First-principles data

Calculations on the lead tin titanium oxide Pb3SnTi2O9 in #99 with r2SCAN yield a conventional cell volume of 202.6 Å³ and a number of atoms in the cell of 15.
Calculations on the palladium sulfide Pd4S in #114 with SevenNet-l3i5 (machine-learned potential) yield a conventional cell volume (Z = 2) of 153.3 Å³.
Calculations on InCaSiH in #156 with HISS yield a conventional cell volume (4 atoms) of 79.80 Å³ and a volume per atom of 19.95 Å³.
Calculations on AlBNP in #187 with LDA yield a conventional cell volume of 56.07 Å³, a number of formula units Z of 1 and a volume per atom of 14.02 Å³.